Crystal	Space group	System	Functional	Remark	V/N [Å³/atom]
tetragonal As2 Pd1 Y1	I4/mmm, no. 139	-	DFT (r2SCAN)	-	19.7
rhombohedral La1 Pd9 Y2	R-3m, no. 166	-	DFT (r2SCAN)	-	18.5
monoclinic ordered In0.25Al0.5Ga0.25As0.25Sb0.75	Pm, no. 6	-	PET-MAD-S 1.6 (machine-learned potential)	-	28.9
trigonal O3 Sr2 Y1	P-3m1, no. 164	P3m1 configuration, 33% heteroatomic pairs	DFT (r2SCAN)	-	15.8
orthorhombic Mg1 Pt5	Cmmm, no. 65	under uniaxial strain of +1.5% in the [100] direction	DFT (PBEsol)	-	15.0
trigonal ordered GaSe0.625S0.375	P3m1, no. 156	-	HSE06+D3	-	24.0
monoclinic Cu3 F8 Rb2	C2/m, no. 12	-	r²SCAN+U	-	16.3
orthorhombic O9 Pb3 Ru1 Ti1 Zr1	Amm2, no. 38	+2.4% biaxial strain parallel to (100)	DFT (PBEsol)	doubtful: the k-mesh, or the interpolation on it, may be too coarse	13.2
tetragonal Ir2 Zn1 Zr1	P4/mmm, no. 123	-	DFT (r2SCAN)	-	15.5
orthorhombic Al4 In1 S7	Pmn2_1, no. 31	-	DFT (r2SCAN)	-	24.3
MgNi14Cu	Amm2	-	DFT (r2SCAN)	-	10.9
monoclinic Ca1 O1 S2 V1	C2/m, no. 12	-	DFT (r2SCAN)	-	16.2
Dy3InS6	Pnnm	-	DFT (r2SCAN)	-	21.3
2H-VSe2	P6_3/mmc, no. 194	-	optB88-vdW	-	20.8
orthorhombic Al3 As2 B1 P2	Cmm2, no. 35	-	PET-OMat-S (machine-learned potential)	-	19.6
monoclinic Al1 Sc1 Zn11	C2/m, no. 12	-	DFT (r2SCAN)	-	14.9